Calculated properties

a learned potential, quasi-harmonic to first order, on a structure that the potential relaxed and DFT didn't predicts that orthorhombic HfCaO3 has a coefficient of linear thermal expansion parallel to c at 300 K (machine learning force field) of 10.9 ppm/K. When it is measured, the linear thermal expansion coefficient is 7.28 10⁻⁶/K (298 to 1273 K).